Computed values

Ba3Te4O11 in No. 2 by r2SCAN+rVV10 => energy of the self-trapped hole level above the valence band maximum 2.13 eV, EST (hole) 0.743 eV